Computed values

| compound | space group | method | remark | total spin moment [μB per formula unit] |
|---|---|---|---|---|
| Ba2CrO5SV | I4mm | HSE06 | not the ground state | 3.0 |